CoPt12Pd3 (P4/mmm); MACE-MPA-0 (machine-learned potential); bulk modulus: 234 GPa
CaAgTeI (R-3m); rVV10; bulk modulus: 26 GPa
BiCuW2O8 (P-1); DFT-r2SCAN; bulk modulus: 91 GPa
Y2GeBrCl (C2/m); rVV10; bulk modulus: 31 GPa
Zn2BeTe3 (Cc); r²SCAN+rVV10; bulk modulus: 55 GPa
Ti3N2 (R-3c); DFT-r2SCAN; bulk modulus: 241 GPa
Ag2Ga2SeS3 (C2); DFT-r2SCAN; bulk modulus: 65 GPa
AgMgAsO4 (I-4); DFT-r2SCAN; bulk modulus: 65 GPa